Within r²SCAN+rVV10, orthorhombic Hf1 Rb2 S3 [Cmcm, orthorhombic] is found to have an unsigned quadrupole coupling constant (QCC) of Hf of 720 MHz and a position of the highest-frequency peak in the hafnium NQR spectrum of 147 MHz.

tetragonal Hf1 Ni1 Rh1 Zn1 [I-4m2, tetragonal] was studied in DFT-r2SCAN, where its unsigned quadrupole coupling constant (QCC) of Ni equals 0.461 MHz, its position of the highest-frequency peak in the nickel NQR spectrum equals 0.231 MHz, its principal EFG component V_zz at the Rh site equals 1.41 ×10²¹ V/m², its quadrupole asymmetry parameter for rhodium equals 0.00, its principal EFG component V_zz at the Zn site equals -1.27 ×10²¹ V/m² and its quadrupole asymmetry parameter for zinc equals 0.00.

Within DFT-r2SCAN, La2NiPt3Si4 [P-4m2] is found to have an unsigned quadrupole coupling constant (QCC) of Ni of 0.312 MHz and a position of the highest-frequency peak in the nickel NQR spectrum of 0.156 MHz.

tetragonal As1 Ca2 Cl3 Sr1 [P4/mmm, tetragonal] was studied in r²SCAN+rVV10, where its unsigned quadrupole coupling constant (QCC) of Ca equals 5.29 MHz, its position of the highest-frequency peak in the calcium NQR spectrum equals 1.13 MHz, its principal EFG component V_zz at the As site equals -2.71 ×10²¹ V/m², its quadrupole asymmetry parameter for arsenic equals 0.00, its unsigned quadrupole coupling constant (QCC) of As equals 20.4 MHz and its position of the highest-frequency peak in the arsenic NQR spectrum equals 10.2 MHz.

tetragonal In2 Pd3 Zr1 [P4/mmm, tetragonal] was studied in DFT-r2SCAN, where its unsigned quadrupole coupling constant (QCC) of In equals 170 MHz and its position of the highest-frequency peak in the indium NQR spectrum equals 28.4 MHz.

Within DFT-r2SCAN, hexagonal Mg14 Ni1 Zn1 [P-6m2, hexagonal] is found to have an unsigned quadrupole coupling constant (QCC) of Zn of 3.32 MHz and a position of the highest-frequency peak in the zinc NQR spectrum of 0.996 MHz.

Within DFT-r2SCAN, orthorhombic Bi1 O6 Sr2 V1 [Cmc21, orthorhombic] is found to have an unsigned quadrupole coupling constant (QCC) of Bi of 319 MHz, a position of the highest-frequency peak in the bismuth NQR spectrum of 52.6 MHz, a principal EFG component V_zz at the V site of -3.07 ×10²¹ V/m², a quadrupole asymmetry parameter for vanadium of 0.51, an unsigned quadrupole coupling constant (QCC) of V of 3.86 MHz and a position of the highest-frequency peak in the vanadium NQR spectrum of 0.804 MHz.

Within r²SCAN+rVV10, triclinic Hg2 S6 Ta1 V2 [P-1, triclinic] is found to have an unsigned quadrupole coupling constant (QCC) of V of 4.02 MHz and a position of the highest-frequency peak in the vanadium NQR spectrum of 0.851 MHz.

Within DFT-r2SCAN, tetragonal B4 Ca1 Ru4 [P42/nmc, tetragonal] is found to have an unsigned quadrupole coupling constant (QCC) of Ru of 108 MHz, a position of the highest-frequency peak in the ruthenium NQR spectrum of 32.5 MHz, a principal EFG component V_zz at the B site of 0.56 ×10²¹ V/m², a quadrupole asymmetry parameter for boron of 0.65, an unsigned quadrupole coupling constant (QCC) of B of 0.545 MHz and a position of the highest-frequency peak in the boron NQR spectrum of 0.291 MHz.

Ba2LaTaO6 [P21/c] was studied in DFT-r2SCAN, where its unsigned quadrupole coupling constant (QCC) of La equals 24.2 MHz, its position of the highest-frequency peak in the lanthanum NQR spectrum equals 4.94 MHz, its principal EFG component V_zz at the Ta site equals -1.97 ×10²¹ V/m², its quadrupole asymmetry parameter for tantalum equals 0.81, its unsigned quadrupole coupling constant (QCC) of Ta equals 151 MHz and its position of the highest-frequency peak in the tantalum NQR spectrum equals 30.1 MHz.

hexagonal Ba3 N3 Os1 [P63/m, hexagonal] was studied in DFT-r2SCAN, where its unsigned quadrupole coupling constant (QCC) of N equals 0.574 MHz and its position of the highest-frequency peak in the nitrogen NQR spectrum equals 0.490 MHz.

Within DFT-r2SCAN, HfPd5Zn [P4/mmm] is found to have an unsigned quadrupole coupling constant (QCC) of Zn of 4.62 MHz and a position of the highest-frequency peak in the zinc NQR spectrum of 1.38 MHz.

Within r²SCAN+rVV10, monoclinic Br4 F2 K2 Nb1 [C2/m, monoclinic] is found to have an unsigned quadrupole coupling constant (QCC) of Nb of 50.3 MHz, a position of the highest-frequency peak in the niobium NQR spectrum of 8.37 MHz, a principal EFG component V_zz at the F site of 1.16 ×10²¹ V/m² and a quadrupole asymmetry parameter for fluorine of 0.35.

Within r²SCAN+rVV10, tetragonal Br1 F1 K1 [I4/mmm, tetragonal] is found to have an unsigned quadrupole coupling constant (QCC) of Br of 730 MHz, a position of the highest-frequency peak in the bromine NQR spectrum of 365 MHz, a principal EFG component V_zz at the F site of 4.41 ×10²¹ V/m² and a quadrupole asymmetry parameter for fluorine of 0.00.

Pt2MnGa [P4/mmm] was studied in DFT-r2SCAN, where its unsigned quadrupole coupling constant (QCC) of Ga equals 1.59 MHz and its position of the highest-frequency peak in the gallium NQR spectrum equals 0.796 MHz.

trigonal Hf1 Mg1 O6 Te1 [P-31c, trigonal] was studied in DFT-r2SCAN, where its unsigned quadrupole coupling constant (QCC) of Hf equals 2008 MHz, its position of the highest-frequency peak in the hafnium NQR spectrum equals 430 MHz, its principal EFG component V_zz at the Te site equals 2.23 ×10²¹ V/m², its quadrupole asymmetry parameter for tellurium equals 0.00, its principal EFG component V_zz at the O site equals 10.6 ×10²¹ V/m² and its quadrupole asymmetry parameter for oxygen equals 0.42.

rhombohedral Cr3 Ga1 Se8 Zn2 [R-3m, rhombohedral] was studied in DFT-r2SCAN, where its unsigned quadrupole coupling constant (QCC) of Ga equals 1.83 MHz, its position of the highest-frequency peak in the gallium NQR spectrum equals 0.915 MHz, its principal EFG component V_zz at the Cr site equals 0.85 ×10²¹ V/m², its quadrupole asymmetry parameter for chromium equals 0.93, its unsigned quadrupole coupling constant (QCC) of Cr equals 3.08 MHz and its position of the highest-frequency peak in the chromium NQR spectrum equals 1.75 MHz.

Within DFT-r2SCAN, orthorhombic ordered ScHf0.5Zr0.5 [Pmm2, orthorhombic] is found to have an unsigned quadrupole coupling constant (QCC) of Zr of 14.7 MHz and a position of the highest-frequency peak in the zirconium NQR spectrum of 4.10 MHz.

Rb4AuOBr [I4mm] was studied in r²SCAN+rVV10, where its unsigned quadrupole coupling constant (QCC) of Br equals 19.9 MHz and its position of the highest-frequency peak in the bromine NQR spectrum equals 9.97 MHz.

tetragonal C8H9BCuF6N4 [P4/nbm, tetragonal] was studied in r²SCAN+rVV10, where its unsigned quadrupole coupling constant (QCC) of N equals 3.40 MHz and its position of the highest-frequency peak in the nitrogen NQR spectrum equals 2.92 MHz.

orthorhombic Ba1 Gd2 Ni1 O5 [Immm, orthorhombic] was studied in r²SCAN+U, where its unsigned quadrupole coupling constant (QCC) of Gd equals 425 MHz, its position of the highest-frequency peak in the gadolinium NQR spectrum equals 220 MHz, its principal EFG component V_zz at the Ni site equals -12.4 ×10²¹ V/m², its quadrupole asymmetry parameter for nickel equals 0.05, its unsigned quadrupole coupling constant (QCC) of Ni equals 48.7 MHz and its position of the highest-frequency peak in the nickel NQR spectrum equals 24.3 MHz.

monoclinic K2 Mg1 Se6 Zr2 [C2/m, monoclinic] was studied in r²SCAN+rVV10, where its unsigned quadrupole coupling constant (QCC) of Mg equals 0.733 MHz, its position of the highest-frequency peak in the magnesium NQR spectrum equals 0.216 MHz, its principal EFG component V_zz at the Zr site equals -0.83 ×10²¹ V/m², its quadrupole asymmetry parameter for zirconium equals 0.35, its unsigned quadrupole coupling constant (QCC) of Zr equals 3.52 MHz and its position of the highest-frequency peak in the zirconium NQR spectrum equals 1.03 MHz.

Within DFT-r2SCAN, tetragonal Ge1 Hf2 Pd2 [P4/mbm, tetragonal] is found to have an unsigned quadrupole coupling constant (QCC) of Pd of 86.6 MHz, a position of the highest-frequency peak in the palladium NQR spectrum of 24.3 MHz, a principal EFG component V_zz at the Ge site of 3.61 ×10²¹ V/m², a quadrupole asymmetry parameter for germanium of 0.00, an unsigned quadrupole coupling constant (QCC) of Ge of 17.1 MHz and a position of the highest-frequency peak in the germanium NQR spectrum of 2.85 MHz.

Within r²SCAN+U, trigonal Co1 Ge1 Ir1 O6 [P-31c, trigonal] is found to have an unsigned quadrupole coupling constant (QCC) of Ge of 9.65 MHz, a position of the highest-frequency peak in the germanium NQR spectrum of 1.57 MHz, a principal EFG component V_zz at the O site of -6.76 ×10²¹ V/m², a quadrupole asymmetry parameter for oxygen of 0.57, an unsigned quadrupole coupling constant (QCC) of O of 4.18 MHz and a position of the highest-frequency peak in the oxygen NQR spectrum of 1.19 MHz.

Within DFT-r2SCAN, monoclinic In2 Nb6 Ti1 [C2/m, monoclinic] is found to have an unsigned quadrupole coupling constant (QCC) of In of 141 MHz and a position of the highest-frequency peak in the indium NQR spectrum of 23.4 MHz.

Mg2Ag6Al [P42/mnm] was studied in DFT-r2SCAN, where its unsigned quadrupole coupling constant (QCC) of Al equals 3.68 MHz and its position of the highest-frequency peak in the aluminum NQR spectrum equals 1.09 MHz.

Within r²SCAN+rVV10, orthorhombic Bi2 Ca1 Mg1 Na2 [Pmc21, orthorhombic] is found to have an unsigned quadrupole coupling constant (QCC) of Mg of 3.99 MHz and a position of the highest-frequency peak in the magnesium NQR spectrum of 1.07 MHz.

Within r²SCAN+rVV10, In5BrCl4 [I4/m] is found to have an unsigned quadrupole coupling constant (QCC) of Cl of 4.32 MHz and a position of the highest-frequency peak in the chlorine NQR spectrum of 2.42 MHz.

orthorhombic Co1 Ga2 La1 [Cmcm, orthorhombic] was studied in DFT-r2SCAN, where its unsigned quadrupole coupling constant (QCC) of Co equals 73.1 MHz, its position of the highest-frequency peak in the cobalt NQR spectrum equals 15.5 MHz, its principal EFG component V_zz at the Ga site equals 6.05 ×10²¹ V/m², its quadrupole asymmetry parameter for gallium equals 0.28, its unsigned quadrupole coupling constant (QCC) of Ga equals 25.0 MHz and its position of the highest-frequency peak in the gallium NQR spectrum equals 12.7 MHz.

Within DFT-r2SCAN, La2GaAl [Amm2] is found to have an unsigned quadrupole coupling constant (QCC) of Al of 1.99 MHz and a position of the highest-frequency peak in the aluminum NQR spectrum of 0.534 MHz.

cubic Cu3 N1 Ti3 [Fd-3m, cubic] was studied in DFT-r2SCAN, where its unsigned quadrupole coupling constant (QCC) of N equals 0.165 MHz and its position of the highest-frequency peak in the nitrogen NQR spectrum equals 0.123 MHz.

Within DFT-r2SCAN, Ti5ZnIn2 [I4/mmm] is found to have an unsigned quadrupole coupling constant (QCC) of In of 232 MHz and a position of the highest-frequency peak in the indium NQR spectrum of 38.6 MHz.